Within DFT (r2SCAN), the Si_Hf-In_Hf associate in monoclinic HfO2 (P21/c, monoclinic) (remark: some electrons of In_Hf–Si_Hf(-3) may be the host's own; some electrons of Si_Hf(-2) may be the host's own) is found to have a binding energy (In_Hf^- + Si_Hf^2- -> (In_Hf-Si_Hf)^3-, > 0 is attractive) of -0.12 eV.

The Cd_Ga-Ca_Ga associate in wurtzite GaN was studied in DFT (r2SCAN), where its binding energy (Ca_Ga^0 + Cd_Ga^0 -> (Ca_Ga-Cd_Ga)^0, > 0 is attractive) equals 0.19 eV, its binding energy (Ca_Ga^0 + Cd_Ga^- -> (Ca_Ga-Cd_Ga)^-, > 0 is attractive) equals 0.26 eV and its binding energy (Ca_Ga^- + Cd_Ga^- -> (Ca_Ga-Cd_Ga)^2-, > 0 is attractive) equals -0.49 eV.